Crystal	Space group	System	Method	Remark	Result	expt.
Ge12Si17P3	P1	-	r2SCAN	-	mean Bader charge (Ge) -0.14 e; mean Bader charge (Si) 0.31 e; mean Bader charge (P) -1.21 e	-
orthorhombic TmCoO3	-	at 600 K	r2SCAN+U	-	median free path (heat carriers) 31 nm; median speed (heat carriers) 3.0 km/s; median lifetime (heat carriers) 7.9 ps	-
Li2CuNiF6	P21/c	-	r2SCAN+U	-	energy above hull 26 meV/atom; density 4.13 g/cm³	-
C10H12CuN4O6	P-1	-	r2SCAN+rVV10	-	electrons per atom (filled shells, Cu 3d) 9.3; band centre from the valence band top (filled shells, Cu 3d) -2.03 eV; electrons per atom (filled shells, C 2p) 2.4; band centre from the valence band top (filled shells, C 2p) -5.40 eV; electrons per atom (filled shells, O 2p) 4.8; band centre from the valence band top (filled shells, O 2p) -3.88 eV	-
Ba2GaNbO6	Fm-3m	point defect K(Ba), in the growth that favours it most	r2SCAN with HSE06 band edges	-	formation energy with Fermi level at valence band top (charge +1) 1.86 eV; formation energy with Fermi level at valence band top (charge 0) 1.91 eV; formation energy with Fermi level at valence band top (charge -1) 2.42 eV	-
AgScSnTe3	P21/m	-	r2SCAN+rVV10	-	electrons per atom (filled shells, Sn 5p) 1.8; electrons per atom (filled shells, Te 5s) 1.8; band centre from the valence band top (filled shells, Te 5s) -11.21 eV; electrons per atom (filled shells, Te 5p) 4.6; band centre from the valence band top (filled shells, Te 5p) -2.58 eV	-
Sr2GeSe4	Ama2	Se on Ge's site	r2SCAN+rVV10 with HSE06 band edges	-	emission width at 300 K (electron capture at charge +1) 0.38 eV	-
a-(TiO2)0.578(ZrO2)0.353(Ta2O5)0.07	-	-	r2SCAN	a learned potential made the glass	static dielectric constant 26.012	-
Nb2O5	P21/m	-	r2SCAN+rVV10	-	bulk modulus 57 GPa	-
Cs2ZnFe(CN)6	Fm-3m	-	r2SCAN	-	distance to the next valence band 0.00 eV	-
alpha-quartz SiO2	P3221	(S(O) + C(O)) complex	PBE0	C_O–S_O(-1) has rearranged away from the named sites	transition level above valence band (0/-1) 5.25 eV	-
La3SbSe6	Cmc21	-	r2SCAN+rVV10	-	electrons per atom (filled shells, Se 4p) 4.6; band centre from the valence band top (filled shells, Se 4p) -2.04 eV	-
La2AlSn2	C2/m	-	r2SCAN	-	wavelength (dip in reflectance) 490 nm; reflectance (dip in reflectance) 45 %	-
Hf2N2AtBr	C2/c	-	PET-MAD-S 1.6+D3(BJ) (machine-learned potential)	-	bulk modulus 36 GPa	-
zircon-type HfSiO4	-	(Vac(Si) + F(O)) complex	r2SCAN	F_O–v_Si(+1) can rearrange into a lower defect; the host may rearrange around F_O–v_Si(+1); the host may rearrange around F_O–v_Si(0); F_O–v_Si can rearrange into a lower defect	transition level above valence band (+1/0) 1.09 eV	-
monoclinic HfO2	-	(Vac(O) + Vac(O)) complex	PBE0	-	binding energy (positive if they attract) (v_O(+2) + v_O(+2) → v_O–v_O(+4)) -0.88 eV; binding energy (positive if they attract) (v_O(+1) + v_O(+2) → v_O–v_O(+3)) -0.40 eV; binding energy (positive if they attract) (v_O(+1) + v_O(+1) → v_O–v_O(+2)) -0.23 eV; binding energy (positive if they attract) (v_O(0) + v_O(+1) → v_O–v_O(+1)) 0.17 eV; binding energy (positive if they attract) (v_O(0) + v_O(0) → v_O–v_O(0)) 0.07 eV; binding energy (positive if they attract) (v_O(-1) + v_O(0) → v_O–v_O(-1)) 0.49 eV	-
BaCo2Si2	-	film with its surfaces parallel to the (101) planes, about 11 Å thick (on the ordered crystal's own axes)	r2SCAN	-	density of states within about 0.2 eV of the Fermi level 0.474 states/eV per atom	-
YTaO4 (010) [P2/c] on Ag3PSe4 (010) [Pmn21]	-	-	r2SCAN+rVV10	-	work of separation 0.400 J/m²; shortest distance across 3.18 Å; interface dipole 0.375 eV	-
C19H13BF2N2O2	Cc	-	r2SCAN+rVV10	-	formation energy -0.30 eV per atom	-
SrCaSi	Pnma	conduction electrons	r2SCAN+SOC	The undoped crystal's own electrons and holes change the coefficient by 10 μV/K or more up to 10¹⁹ per cm³ at 900 K, and the second set's often at heavier doping and lower temperature too. Those values hang on the gap, and on giving electrons and holes the same relaxation time. r2SCAN usually makes a gap too narrow	Seebeck coefficient at 900 K (doping 1e+18 per cm³) -323 μV/K; Seebeck coefficient at 900 K (doping 1e+19 per cm³) -335 μV/K; Seebeck coefficient at 900 K (doping 1e+20 per cm³) -182 μV/K; Seebeck coefficient at 900 K (doping 1e+21 per cm³) -105 μV/K	-
hematite (Fe2O3)	-	-	r2SCAN+D4	in its own antiferromagnetic order	net magnetic moment 0.00 μB per atom	saturation moment per atom = 0.002 μB (α (hematite), in a saturating field, along perpendicular to [111], weak ferromagnetic moment of canted antiferromagnet)
Rb6HBr3F2	C2/m	-	r2SCAN+rVV10	-	formation energy -1.97 eV per atom	-
La4NiTi2N7	P42/mmc	-	PBEsol	-	shear modulus 61 GPa; Young's modulus 160 GPa	-
Y6RuO12	R-3	-	r2SCAN	-	shear modulus 63.7 GPa; Young's modulus 168 GPa; Poisson ratio 0.32; density 5.38 g/cm³; hydrostatic bulk modulus 153 GPa; universal anisotropy index 0.39	-